Calculated properties

Formula  Symmetry  Case  Theory  Os IS (vs. 189Ir source) [mm/s]
triclinic C$_{18}$H$_{42}$O$_2$OsP$_2$  No. 2  189Os Mössbauer resonance  r²SCAN+rVV10  -2.02
Rb2KOsO4  I4/mmm  189Os Mössbauer spectrum  r2SCAN  -3.04
monoclinic osmium tetroxide (OsO$_4$)  No. 15  189Os Mössbauer resonance  r²SCAN+rVV10  -3.62
rhombohedral RbBa$_2$Os$_3$O$_{12}$  No. 166  189Os Mössbauer resonance  r2SCAN  -1.15
monoclinic C$_9$H$_6$O$_3$OsTe  No. 14  189Os Mössbauer resonance  r²SCAN+rVV10  -0.22
orthorhombic ScFeOs  No. 74  189Os Mössbauer resonance  r2SCAN  -1.70
tetragonal Gd$_2$RuOsP$_2$O$_2$  No. 115  189Os Mössbauer resonance  r2SCAN  0.31
Tm2OsB6  Pbam  189Os Mössbauer spectrum  r2SCAN  0.02
Ra2CaOsO6  Fm-3m  189Os Mössbauer spectrum  r2SCAN  -0.96
Na2MnOsO6  I4/m  189Os Mössbauer spectrum  r2SCAN  -1.68